Computed values

- Cd2OS (Cmc21): HSE06 with spin–orbit coupling undoped Seebeck coefficient (600 K) -506 μV/K, undoped Seebeck coefficient (900 K) -323 μV/K
- YRhGe2 (Immm): r2SCAN with spin–orbit coupling (remark: The undoped crystal's own electrons and holes change the coefficient by 10 μV/K or more up to 10²¹ per cm³ at 300 K, up to 10²¹ at 600 K and up to 10²¹ at 900 K, and the second set's often at heavier doping and lower temperature too. Those values, of which some even have their sign reversed, hang on the overlap, and on giving electrons and holes the same relaxation time) undoped Seebeck coefficient (300 K) -3 μV/K, undoped Seebeck coefficient (600 K) -5 μV/K, undoped Seebeck coefficient (900 K) -7 μV/K
- Ag2HgGeTe3Se (Cm): HSE06 with spin–orbit coupling undoped Seebeck coefficient (300 K) -270 μV/K, undoped Seebeck coefficient (600 K) -201 μV/K, undoped Seebeck coefficient (900 K) -164 μV/K
- hexagonal sodium phosphide: r2SCAN with spin–orbit coupling (remark: The undoped crystal's own electrons and holes change the coefficient by 10 μV/K or more up to 10¹⁸ per cm³ at 900 K, and the second set's often at heavier doping and lower temperature too. Those values hang on the gap, and on giving electrons and holes the same relaxation time. r2SCAN usually makes a gap too narrow. HSE06 gives these bands a gap of 1.08 eV) undoped Seebeck coefficient (600 K) -671 μV/K, undoped Seebeck coefficient (900 K) -431 μV/K
- ErWC2 (Pnma): r2SCAN with spin–orbit coupling (remark: The undoped crystal's own electrons and holes change the coefficient by 10 μV/K or more up to 10²¹ per cm³ at 300 K, up to 10²¹ at 600 K and up to 10²¹ at 900 K, and the second set's often at heavier doping and lower temperature too. Those values, of which some even have their sign reversed, hang on the overlap, and on giving electrons and holes the same relaxation time. r2SCAN can close a real gap) undoped Seebeck coefficient (a, 300 K) 3 μV/K, undoped Seebeck coefficient (a, 600 K) 8 μV/K, undoped Seebeck coefficient (a, 900 K) 12 μV/K, undoped Seebeck coefficient (b, 300 K) 2 μV/K, undoped Seebeck coefficient (b, 600 K) 7 μV/K, undoped Seebeck coefficient (b, 900 K) 8 μV/K
- InGa2As3 (Cc): r2SCAN with spin–orbit coupling (remark: The undoped crystal's own electrons and holes change the coefficient by 10 μV/K or more up to 10¹⁸ per cm³ at 900 K, and the second set's often at heavier doping and lower temperature too. Those values hang on the gap, and on giving electrons and holes the same relaxation time. r2SCAN usually makes a gap too narrow. HSE06 gives these bands a gap of 0.91 eV) undoped Seebeck coefficient (third, 300 K) -794 μV/K, undoped Seebeck coefficient (third, 600 K) -376 μV/K, undoped Seebeck coefficient (third, 900 K) -241 μV/K
- Bi3ScO7 (C2221): HSE06 with spin–orbit coupling undoped Seebeck coefficient (a, 300 K) -276 μV/K, undoped Seebeck coefficient (a, 600 K) -184 μV/K, undoped Seebeck coefficient (a, 900 K) -129 μV/K, undoped Seebeck coefficient (b, 300 K) 24 μV/K, undoped Seebeck coefficient (b, 600 K) 56 μV/K, undoped Seebeck coefficient (b, 900 K) 53 μV/K
- enargite-type Cu3SbS4: r2SCAN with spin–orbit coupling (remark: The undoped crystal's own electrons and holes change the coefficient by 10 μV/K or more up to 10²⁰ per cm³ at 300 K, up to 10²⁰ at 600 K and up to 10²¹ at 900 K, and the second set's often at heavier doping and lower temperature too. Those values, of which some even have their sign reversed, hang on the gap, and on giving electrons and holes the same relaxation time. r2SCAN usually makes a gap too narrow. HSE06 gives these bands a gap of 0.49 eV) undoped Seebeck coefficient (300 K) -90 μV/K, undoped Seebeck coefficient (600 K) -45 μV/K, undoped Seebeck coefficient (900 K) -7 μV/K
- K3As (P63/mmc): r2SCAN with spin–orbit coupling (remark: The undoped crystal's own electrons and holes change the coefficient by 10 μV/K or more up to 10¹⁹ per cm³ at 600 K and up to 10²⁰ at 900 K, and the second set's often at heavier doping and lower temperature too. Those values, of which some even have their sign reversed, hang on the gap, and on giving electrons and holes the same relaxation time. r2SCAN usually makes a gap too narrow. HSE06 gives these bands a gap of 0.71 eV; The holes are so heavy that they may hop rather than move in bands, which the calculation assumes) undoped Seebeck coefficient (a, 600 K) -351 μV/K, undoped Seebeck coefficient (a, 900 K) -235 μV/K, undoped Seebeck coefficient (c, 600 K) -349 μV/K, undoped Seebeck coefficient (c, 900 K) -234 μV/K
- Cu2AuSbS4 (I-42m): r2SCAN with spin–orbit coupling (remark: The undoped crystal's own electrons and holes change the coefficient by 10 μV/K or more up to 10²⁰ per cm³ at 300 K, up to 10²⁰ at 600 K and up to 10²¹ at 900 K, and the second set's often at heavier doping and lower temperature too. Those values hang on the overlap, and on giving electrons and holes the same relaxation time. r2SCAN can close a real gap. HSE06 gives these bands a gap of 0.34 eV) undoped Seebeck coefficient (300 K) 1 μV/K, undoped Seebeck coefficient (600 K) 7 μV/K, undoped Seebeck coefficient (900 K) 24 μV/K
- LuPdAs (P-62m): HSE06 with spin–orbit coupling undoped Seebeck coefficient (a, 300 K) -16 μV/K, undoped Seebeck coefficient (a, 600 K) -11 μV/K, undoped Seebeck coefficient (a, 900 K) -8 μV/K, undoped Seebeck coefficient (c, 300 K) 1 μV/K, undoped Seebeck coefficient (c, 600 K) 6 μV/K, undoped Seebeck coefficient (c, 900 K) 6 μV/K
- LaTiAsO2 (Cmcm): HSE06 with spin–orbit coupling undoped Seebeck coefficient (c, 300 K) -5 μV/K, undoped Seebeck coefficient (c, 600 K) 14 μV/K, undoped Seebeck coefficient (c, 900 K) 31 μV/K
- IrTaO4 (I41md): r2SCAN with spin–orbit coupling (remark: The undoped crystal's own electrons and holes change the coefficient by 10 μV/K or more up to 10¹⁸ per cm³ at 900 K, and the second set's often at heavier doping and lower temperature too. Those values hang on the gap, and on giving electrons and holes the same relaxation time. r2SCAN usually makes a gap too narrow. HSE06 gives these bands a gap of 2.34 eV) undoped Seebeck coefficient (900 K) -93 μV/K
- HfNi3 (R-3m): HSE06 with spin–orbit coupling undoped Seebeck coefficient (300 K) -9 μV/K, undoped Seebeck coefficient (600 K) -5 μV/K, undoped Seebeck coefficient (900 K) 5 μV/K
- pyrite-type osmium disulfide (Pa-3): r2SCAN with spin–orbit coupling (remark: The undoped crystal's own electrons and holes change the coefficient by 10 μV/K or more up to 10²⁰ per cm³ at 300 K, up to 10²¹ at 600 K and up to 10²¹ at 900 K, and the second set's often at heavier doping and lower temperature too. Those values, of which some even have their sign reversed, hang on the gap, and on giving electrons and holes the same relaxation time. r2SCAN usually makes a gap too narrow. HSE06 gives these bands a gap of 0.67 eV) undoped Seebeck coefficient (300 K) -95 μV/K, undoped Seebeck coefficient (600 K) -87 μV/K, undoped Seebeck coefficient (900 K) -85 μV/K
- PbSe3 (P21/m): r2SCAN with spin–orbit coupling (remark: The undoped crystal's own electrons and holes change the coefficient by 10 μV/K or more up to 10¹⁸ per cm³ at 300 K, up to 10¹⁹ at 600 K and up to 10²⁰ at 900 K, and the second set's often at heavier doping and lower temperature too. Those values hang on the gap, and on giving electrons and holes the same relaxation time. r2SCAN usually makes a gap too narrow. HSE06 gives these bands a gap of 0.39 eV) undoped Seebeck coefficient (300 K) 94 μV/K, undoped Seebeck coefficient (600 K) 93 μV/K, undoped Seebeck coefficient (900 K) 94 μV/K
- CuIn2PSe2 (I-4m2): r2SCAN with spin–orbit coupling (remark: The undoped crystal's own electrons and holes change the coefficient by 10 μV/K or more up to 10¹⁸ per cm³ at 300 K, up to 10¹⁹ at 600 K and up to 10²⁰ at 900 K, and the second set's often at heavier doping and lower temperature too. Those values, of which some even have their sign reversed, hang on the gap, and on giving electrons and holes the same relaxation time. r2SCAN usually makes a gap too narrow) undoped Seebeck coefficient (a, 600 K) -91 μV/K, undoped Seebeck coefficient (a, 900 K) -70 μV/K, undoped Seebeck coefficient (c, 600 K) -119 μV/K, undoped Seebeck coefficient (c, 900 K) -110 μV/K
- beta-molybdenum digermanide (I4/mmm): r2SCAN with spin–orbit coupling (remark: The undoped crystal's own electrons and holes change the coefficient by 10 μV/K or more up to 10²⁰ per cm³ at 300 K, up to 10²¹ at 600 K and up to 10²¹ at 900 K, and the second set's often at heavier doping and lower temperature too. Those values, of which some even have their sign reversed, hang on the overlap, and on giving electrons and holes the same relaxation time. HSE06 gives these bands no gap) undoped Seebeck coefficient (a, 300 K) 6 μV/K, undoped Seebeck coefficient (a, 600 K) 13 μV/K, undoped Seebeck coefficient (a, 900 K) 23 μV/K, undoped Seebeck coefficient (c, 300 K) -38 μV/K, undoped Seebeck coefficient (c, 600 K) -75 μV/K, undoped Seebeck coefficient (c, 900 K) -97 μV/K
- Tl4O3 (P21/m): HSE06 with spin–orbit coupling undoped Seebeck coefficient (best conducting, 600 K) -642 μV/K, undoped Seebeck coefficient (best conducting, 900 K) -457 μV/K, undoped Seebeck coefficient (second, 600 K) -540 μV/K, undoped Seebeck coefficient (second, 900 K) -440 μV/K, undoped Seebeck coefficient (third, 600 K) -401 μV/K, undoped Seebeck coefficient (third, 900 K) -335 μV/K
- TiNb3O6 (R-3): HSE06 with spin–orbit coupling undoped Seebeck coefficient (a, 900 K) 312 μV/K, undoped Seebeck coefficient (c, 900 K) -599 μV/K
- ScAgSn (P-62m): r2SCAN with spin–orbit coupling (remark: The undoped crystal's own electrons and holes change the coefficient by 10 μV/K or more up to 10²¹ per cm³ at 300 K, up to 10²¹ at 600 K and up to 10²¹ at 900 K, and the second set's often at heavier doping and lower temperature too. Those values, of which some even have their sign reversed, hang on the overlap, and on giving electrons and holes the same relaxation time. r2SCAN can close a real gap. HSE06 gives these bands no gap) undoped Seebeck coefficient (300 K) -10 μV/K, undoped Seebeck coefficient (600 K) -6 μV/K, undoped Seebeck coefficient (900 K) 8 μV/K
- ZnWN2 (P63/mmc): r2SCAN with spin–orbit coupling (remark: The undoped crystal's own electrons and holes change the coefficient by 10 μV/K or more up to 10¹⁸ per cm³ at 600 K and up to 10¹⁹ at 900 K, and the second set's often at heavier doping and lower temperature too. Those values, of which some even have their sign reversed, hang on the gap, and on giving electrons and holes the same relaxation time. r2SCAN usually makes a gap too narrow. HSE06 gives these bands a gap of 0.95 eV) undoped Seebeck coefficient (a, 600 K) -78 μV/K, undoped Seebeck coefficient (a, 900 K) -66 μV/K, undoped Seebeck coefficient (c, 300 K) -374 μV/K, undoped Seebeck coefficient (c, 600 K) -245 μV/K, undoped Seebeck coefficient (c, 900 K) -190 μV/K
- Cu2MoSe4 (I-42m): HSE06 with spin–orbit coupling undoped Seebeck coefficient (900 K) 365 μV/K
- MgHg2S3 (Imm2): HSE06 with spin–orbit coupling undoped Seebeck coefficient (a, 900 K) -379 μV/K, undoped Seebeck coefficient (b, 900 K) -748 μV/K, undoped Seebeck coefficient (c, 900 K) -606 μV/K
- BaMg2Bi2 (P-3m1): r2SCAN with spin–orbit coupling (remark: The undoped crystal's own electrons and holes change the coefficient by 10 μV/K or more up to 10¹⁸ per cm³ at 600 K and up to 10¹⁹ at 900 K, and the second set's often at heavier doping and lower temperature too. Those values hang on the gap, and on giving electrons and holes the same relaxation time. r2SCAN usually makes a gap too narrow. HSE06 gives these bands a gap of 0.50 eV) undoped Seebeck coefficient (600 K) -19 μV/K, undoped Seebeck coefficient (900 K) -29 μV/K
- BaSrMgAsP (Cmc21): HSE06 with spin–orbit coupling undoped Seebeck coefficient (900 K) -342 μV/K
- MnP-type rhodium silicide: r2SCAN with spin–orbit coupling (remark: The undoped crystal's own electrons and holes change the coefficient by 10 μV/K or more up to 10²¹ per cm³ at 300 K, up to 10²¹ at 600 K and up to 10²¹ at 900 K, and the second set's often at heavier doping and lower temperature too. Those values, of which some even have their sign reversed, hang on the overlap, and on giving electrons and holes the same relaxation time. HSE06 gives these bands no gap) undoped Seebeck coefficient (a, 300 K) 8 μV/K, undoped Seebeck coefficient (a, 600 K) 23 μV/K, undoped Seebeck coefficient (a, 900 K) 29 μV/K, undoped Seebeck coefficient (b, 300 K) -33 μV/K, undoped Seebeck coefficient (b, 600 K) -45 μV/K, undoped Seebeck coefficient (b, 900 K) -48 μV/K
- Ca3Ir(CN)3 (P63/m): r2SCAN with spin–orbit coupling (remark: The undoped crystal's own electrons and holes change the coefficient by 10 μV/K or more up to 10¹⁸ per cm³ at 600 K and up to 10¹⁹ at 900 K, and the second set's often at heavier doping and lower temperature too. Those values, of which some even have their sign reversed, hang on the gap, and on giving electrons and holes the same relaxation time. r2SCAN usually makes a gap too narrow. HSE06 gives these bands a gap of 1.43 eV) undoped Seebeck coefficient (600 K) -558 μV/K, undoped Seebeck coefficient (900 K) -418 μV/K
- TlAgI2 (I4/mcm): r2SCAN with spin–orbit coupling undoped Seebeck coefficient (a, 900 K) -739 μV/K, undoped Seebeck coefficient (c, 900 K) -380 μV/K
- NaCl-type terbium arsenide: r2SCAN with spin–orbit coupling (remark: The undoped crystal's own electrons and holes change the coefficient by 10 μV/K or more up to 10²⁰ per cm³ at 300 K, up to 10²¹ at 600 K and up to 10²¹ at 900 K, and the second set's often at heavier doping and lower temperature too. Those values, of which some even have their sign reversed, hang on the overlap, and on giving electrons and holes the same relaxation time. r2SCAN can close a real gap. In the DFT code and without spin-orbit coupling, HSE06 gives these bands no gap) undoped Seebeck coefficient (300 K) -7 μV/K, undoped Seebeck coefficient (600 K) -14 μV/K, undoped Seebeck coefficient (900 K) -18 μV/K
- MoAl3 (C2/m): HSE06 with spin–orbit coupling undoped Seebeck coefficient (third, 300 K) 257 μV/K, undoped Seebeck coefficient (third, 600 K) 147 μV/K, undoped Seebeck coefficient (third, 900 K) 70 μV/K
- arsenopyrite-type rhodium diantimonide: r2SCAN with spin–orbit coupling (remark: The undoped crystal's own electrons and holes change the coefficient by 10 μV/K or more up to 10¹⁹ per cm³ at 300 K, up to 10²⁰ at 600 K and up to 10²⁰ at 900 K, and the second set's often at heavier doping and lower temperature too. Those values, of which some even have their sign reversed, hang on the gap, and on giving electrons and holes the same relaxation time. HSE06 gives these bands a gap of 0.14 eV) undoped Seebeck coefficient (300 K) 2 μV/K, undoped Seebeck coefficient (600 K) -6 μV/K, undoped Seebeck coefficient (900 K) -5 μV/K